Compound	Symmetry	Functional	Result
CuSc₂AsSe₂	No. 160	HSE	conventional cell volume (hexagonal axes) 377.8 Å³; number of atoms in the cell 18; volume per atom 20.99 Å³
CdO	Pm-3m	optPBE-vdW	conventional cell volume (2 atoms) 25.57 Å³
TiIrZn₂	No. 216	PET-MAD-S 1.6 (machine-learned potential)	conventional cell volume 230.2 Å³; number of atoms in the cell 16
Hf4RuHg	P4/mmm	r²SCAN+rVV10	conventional cell volume (6 atoms) 118.4 Å³
Pt₄S	No. 114	SevenNet-l3i5 (machine-learned potential)	conventional cell volume (10 atoms) 156.1 Å³
Na₂RuTaO₆	No. 14	r²SCAN	conventional cell volume (20 atoms) 223.8 Å³; volume per atom 11.19 Å³
AuSb5	C2/m	r²SCAN+rVV10	conventional cell volume (Z = 2) 320.9 Å³
SrCa₂F₆	No. 139	GGA-PBEsol	conventional cell volume (18 atoms) 255.3 Å³
Ca₂RhZn₃	No. 194	MACE-MPA-0 (machine-learned potential)	conventional cell volume (Z = 2) 230.3 Å³
Hf₅NbN₆	No. 12	r²SCAN	conventional cell volume 275.5 Å³; number of atoms in the cell 24
ZnCdSn₂P₃Sb	No. 1	HSE	conventional cell volume 209.1 Å³; number of formula units Z 1
Al3TiRh4	P4/mmm	GGA-PBEsol	conventional cell volume (Z = 1) 107.9 Å³; volume per atom 13.49 Å³